Compound	Symmetry	Case	Theory	Result
beta-PbO	Pbcm, No. 57	biaxially strained by +1.2% in the (100) plane	MGGAC	effective mass of electrons 0.34 m_e
InSe monolayer on a PdBi2 electrode	-	-	r²SCAN+rVV10	work of adhesion W_adh for rigid separation 0.323 J m-2; monolayer–substrate separation 3.33 angstrom; work function Φ of the contact 3.827 eV; E_vac(with sheet) − E_vac(without sheet) 0.385 eV